DFT results

Calculations on TaAgBr₆ (C2/m, No. 12) with r2SCAN+rVV10 shifted to the HSE06 gap yield a long-wavelength index of refraction of 2.27, an ion-clamped dielectric constant of 5.16, a refractive index n (λ = 589 nm) of 2.53, a Δn(λ → ∞) of 0.114, a Δn(589 nm) of 0.064 and a direct optical absorption onset E_onset at 1 μm⁻¹ of 2.32 eV. With r2SCAN+D3(BJ), we obtain for C3H6Cl6Si3 (P-1) (at 2 GPa) (remark: doubtful) a hole effective mass mh* harmonically averaged over directions of 2.710 m₀.